Calculations on LaYS2 (R3m) with rSCAN yield a conventional cell volume (hexagonal axes, Z = 3) of 282.9 Å³.
With r²SCAN, we obtain for Li4Cr2O5 (C2/m) a cell volume of 370.9 Å³, a number of formula units Z of 4 and a volume per atom of 8.430 Å³.
Calculations on orthorhombic Ag2O3 (Fdd2) with HSE yield a volume of the unit cell (40 atoms) of 506.7 Å³.
Calculations on Ta4CrW3N8 (P3m1) with GGA-PBEsol yield a unit cell volume (16 atoms) of 163.6 Å³.
With r2SCAN+rVV10, we obtain for GdIn17GeSe8S9 (R3m) a unit cell volume (hexagonal axes) of 3373 Å³ and a number of atoms in the cell of 108.
Calculations on Ti2CuAl (P4/mmm) with r²SCAN yield a unit-cell volume of 60.60 Å³ and a number of formula units Z of 1.
With GGA-PBEsol, we obtain for trigonal SrBi2O6 (P-31m) a volume of the conventional unit cell (9 atoms) of 143.6 Å³.
Calculations on rhombohedral CrCoF6 (R-3) with r²SCAN yield a unit cell volume (hexagonal axes, 24 atoms) of 278.3 Å³ and a volume per atom of 11.60 Å³.